crystal & symmetry & method & unit cell volume [Å³] & number of formula units Z \\
\hline
BaZnOS & Cmcm & hybrid DFT (HSE06) & 313.4 & 4 \\